Simulation summary

1. Ag₄Al₃ in I4/mmm: DFT (r2SCAN) cell volume V (Z = 2) 230.9 Å³, volume per atom 16.49 Å³
2. PbF₂ in P6̄2m: DFT (PBE) unit-cell volume 145.8 Å³, number of formula units Z 3
3. ZrAu₅ in P6̄2m: DFT (r2SCAN) cell volume V (Z = 1) 108.4 Å³
4. RuPdNi2Si8 in P4/mmm: DFT (r2SCAN) volume of the conventional unit cell 169.4 Å³, number of formula units Z 1
5. CaPtCu2 in R3m: DFT (PBEsol) unit-cell volume (hexagonal axes) 223.1 Å³, number of formula units Z 3
6. Sc3CBi in Cmcm: DFT (r2SCAN) cell volume (20 atoms) 395.4 Å³, volume per atom 19.77 Å³
7. La2Rh3Au in R-3m: mBEEF unit cell volume (hexagonal axes, 18 atoms) 341.8 Å³
8. Ir₄GeSi₃ in R3: MACE-MPA-0 (machine-learned potential) cell volume (hexagonal axes, 24 atoms) 325.3 Å³, volume per atom 13.56 Å³
9. B1 SrO: hybrid DFT (HSE06) volume of the unit cell 137.9 Å³, number of atoms in the cell 8, volume per atom 17.23 Å³
10. Ti2CN in P4/mmm: DFT (PBE) volume of the conventional unit cell (4 atoms) 39.45 Å³
11. La₂Ir₄GaSi₃ in P4̄m2: DFT (r2SCAN) unit cell volume 178.4 Å³, number of formula units Z 1
12. H5NI2 in Imm2: vdW-DF3-opt1 cell volume (Z = 2) 299.6 Å³
13. LaY₂ZrO in P4/mmm: DFT (LDA) unit-cell volume (Z = 1) 110.2 Å³, volume per atom 22.04 Å³
14. Hf₂TiInC in P4/mmm: DFT (LDA) unit cell volume 82.21 Å³, number of atoms in the cell 5, volume per atom 16.44 Å³
15. β-quartz GeO₂: r2SCAN+D3(BJ) volume of the conventional unit cell 146.7 Å³, number of atoms in the cell 9
16. Cu₈Sn in I4/mmm: TM conventional cell volume (Z = 2) 222.3 Å³